{"formula": "tetragonal LaFe2Si2 (116) surface", "sg": "I4/mmm", "case": "spin-unpolarized", "xc": "DFT-PBEsol", "surface formation energy [J/m2]": 1.91}
{"formula": "Mn3Fe3Co", "sg": "R3m", "case": "(11-20) surface, 4.9 Å film", "xc": "PET-OMat-S (machine-learned potential)", "remark": "not the ground state", "surface formation energy [J/m2]": 2.67}
{"formula": "BaI4", "sg": "P-1", "case": "(100) surface, 5.7 Å film", "xc": "DFT (r2SCAN)", "surface formation energy [J/m2]": 0.13}
{"formula": "Ga3Si4S3", "sg": "P-3m1", "case": "(0001) surface", "xc": "r2SCAN+rVV10", "surface formation energy [J/m2]": 0.13}
{"formula": "HfAl2Ge", "sg": "I4/mmm", "case": "(110) surface", "xc": "DFT (r2SCAN)", "surface formation energy [J/m2]": 1.29}
{"formula": "rhombohedral ErBiO3 (11-23) surface", "sg": "R3c", "xc": "DFT (r2SCAN)", "remark": "perhaps lowered by a distortion", "surface formation energy [J/m2]": 0.99}
{"formula": "Sr8HfZr7O24", "sg": "P-1", "case": "(1-10) surface", "xc": "DFT (r2SCAN)", "surface formation energy [J/m2]": 1.38}
{"formula": "monoclinic SiB12C2 (010) surface", "sg": "Cm", "xc": "DFT (r2SCAN)", "surface formation energy [J/m2]": 2.92}
{"formula": "tetragonal Fe2NiPt (101) surface", "sg": "P4/mmm", "xc": "DFT (r2SCAN)", "surface formation energy [J/m2]": 2.32}
{"formula": "orthorhombic Au5Cu (010) surface", "sg": "Amm2", "case": "d_slab = 8.5 Å", "xc": "DFT (r2SCAN)", "surface formation energy [J/m2]": 1.07}
{"formula": "orthorhombic Tl2WO4 (001) surface", "sg": "C2221", "xc": "r2SCAN+rVV10", "remark": "may be polar", "surface formation energy [J/m2]": 0.44}
{"formula": "InAlPAs", "sg": "Cm", "case": "(010) surface, 4.1 Å film", "xc": "DFT (r2SCAN)", "surface formation energy [J/m2]": 0.62}
{"formula": "tetragonal LaZnSi (110) surface", "sg": "I41md", "case": "d_slab = 7.5 Å", "xc": "OFR2", "remark": "doubtful: it includes the strain energy of another functional's geometry", "surface formation energy [J/m2]": 1.20}
{"formula": "monoclinic PtPSCl (100) surface", "sg": "Pc", "xc": "DFT (r2SCAN)", "surface formation energy [J/m2]": 0.03}
{"formula": "LaAgMg2F8", "sg": "I4/mmm", "case": "(101) surface", "xc": "DFT (r2SCAN)", "remark": "perhaps lowered by a distortion", "surface formation energy [J/m2]": 0.20}
{"formula": "rhombohedral Fe6Ga (0001) surface", "sg": "R-3m", "case": "d_slab = 5.7 Å", "xc": "PET-OMat-S (machine-learned potential)", "surface formation energy [J/m2]": 2.87}
{"formula": "Si2B11P", "sg": "Cm", "case": "(111) surface", "xc": "DFT (r2SCAN)", "remark": "may be polar", "surface formation energy [J/m2]": 2.67}
{"formula": "orthorhombic ThSe2 (001) surface", "sg": "Pnma", "case": "terminated by Se over Th", "xc": "r2SCAN+rVV10", "surface formation energy [J/m2]": 0.77}
{"formula": "monoclinic La2Si2O7 (010) surface", "sg": "C2/m", "case": "terminated by La over 2 O", "xc": "DFT (r2SCAN)", "surface formation energy [J/m2]": 1.05}
{"formula": "monoclinic Sc4TaC4 (10-1) surface", "sg": "C2/m", "xc": "DFT (r2SCAN)", "surface formation energy [J/m2]": 1.35}
{"formula": "PtNiCu2Al6", "sg": "Cm", "case": "(010) surface, 8.3 Å film", "xc": "PET-OMat-S (machine-learned potential)", "surface formation energy [J/m2]": 1.29}
{"formula": "hexagonal HfRuP (20-21) surface", "sg": "P-62m", "xc": "DFT (r2SCAN)", "surface formation energy [J/m2]": 1.86}
{"formula": "monoclinic VNiGe (001) surface", "sg": "P21/m", "case": "d_slab = 20.1 Å", "xc": "r2SCAN+rVV10", "remark": "doubtful: it includes the strain energy of another functional's geometry", "surface formation energy [J/m2]": 3.08}
{"formula": "LuNi7O12", "sg": "Im-3", "case": "(110) surface", "xc": "DFT (r2SCAN)", "surface formation energy [J/m2]": 1.73}
{"formula": "hexagonal Ti5CuSb3 (10-11) surface", "sg": "P63/mcm", "case": "terminated by half a layer of Ti2Cu over Sb", "xc": "DFT (r2SCAN)", "surface formation energy [J/m2]": 1.56}
{"formula": "Sr2CaTeO6", "sg": "P21/c", "case": "(010) surface, ending in O over O and SrO", "xc": "DFT (r2SCAN)", "surface formation energy [J/m2]": 1.34}
{"formula": "rhombohedral Pt3Te2 (10-10) surface", "sg": "R32", "xc": "DFT (r2SCAN)", "surface formation energy [J/m2]": 0.73}
{"formula": "tetragonal Tl2Ge2O7 (101) surface", "sg": "P41212", "xc": "DFT (r2SCAN)", "surface formation energy [J/m2]": 0.79}
{"formula": "tetragonal Mg2SbI (211) surface", "sg": "I-42d", "xc": "r2SCAN+rVV10", "surface formation energy [J/m2]": 0.47}
{"formula": "tetragonal In2TeSe2 (110) surface", "sg": "I41md", "xc": "r2SCAN+rVV10", "surface formation energy [J/m2]": 0.51}
{"formula": "Mn2VSbO6", "sg": "P21/c", "case": "(10-1) surface, ending in half a plane of O over half a plane of O and O", "xc": "r2SCAN+U", "surface formation energy [J/m2]": 0.97}
{"formula": "rocksaline MgMoN2 (0001) surface", "xc": "DFT (r2SCAN)", "remark": "may be polar", "surface formation energy [J/m2]": 3.79}